We ran r2SCAN+rVV10 on ScPSe2S2 (space group P-1) (at 300 K) and found that its lattice heat conductivity is 2.1 W/mK, its κ$_{lat}$ without phonon-isotope scattering is 2.1 W/mK, its lattice thermal conductivity at a crystallite size of 100 nm is 1.5 W/mK, its lattice thermal diffusivity α$_{L}$ is 1.4 mm²/s, its volumetric heat capacity at constant volume is 1.52 MJ/(m³ K) and its heat-capacity-weighted relative anharmonic linewidth (% of phonon frequency) is 2.2. When the TcRu$_{3}$(100) surface (space group Pmma) is calculated with r2SCAN meta-GGA, the surface energy γ is 2.72 J/m^2.